First-principles data

According to r2SCAN+rVV10, BaCa$_{2}$Se$_{3}$ in P$\bar{3}$m1 has a constant-volume specific heat (Cv, 298 K) of 0.317 J/(g K).
According to DFT-r2SCAN, KAu(NO$_{3}$)$_{4}$ in P2$_{1}$/c has a constant-volume specific heat (Cv, 298 K) of 0.582 J/(g K).
According to DFT-r2SCAN, K$_{2}$Zn$_{3}$(SeO$_{3}$)$_{4}$ in C2/c has a constant-volume specific heat (Cv, 298 K) of 0.526 J/(g K).
At the r2SCAN+rVV10 level, C$_{6}$H$_{2}$NF$_{5}$ in Cc shows a constant-volume specific heat (Cv, 298 K) of 0.994 J/(g K).
According to DFT-r2SCAN, Al2CrS4 in I-4 has a constant-volume specific heat (Cv, 298 K) of 0.637 J/(g K).
At the DFT-r2SCAN level, Li$_{2}$PtF$_{6}$ (lithium hexafluoroplatinate(IV)) in P4$_{2}$/mnm shows a constant-volume specific heat (Cv, 298 K) of 0.557 J/(g K).
At the r2SCAN+rVV10 level, BaAgScSe$_{3}$ in Cmcm shows a constant-volume specific heat (Cv, 298 K) of 0.274 J/(g K).
At the r2SCAN+U level, SrMoF5 in C2/c shows a constant-volume specific heat (Cv, 298 K) of 0.543 J/(g K).